First-principles data

G0W0@r2SCAN, before the exciton run on BeB2O4 [Pna2_1] finished: computed G₀W₀ quasiparticle gap (excitonic effects neglected) = 11.59 eV
G0W0@r2SCAN, before the exciton run on Sr3Ga3N5 [P-1] finished: computed G₀W₀ quasiparticle gap (excitonic effects neglected) = 2.76 eV
G0W0@r2SCAN, before the exciton run on In2Te2Se [Cc] finished: computed G₀W₀ quasiparticle gap (excitonic effects neglected) = 1.91 eV
G0W0@r2SCAN, before the exciton run on tetragonal calcium tungstate finished: computed G₀W₀ quasiparticle gap (excitonic effects neglected) = 6.57 eV
G0W0@r2SCAN, before the exciton run on Hf7SiO16 [P1] finished: computed G₀W₀ quasiparticle gap (excitonic effects neglected) = 6.65 eV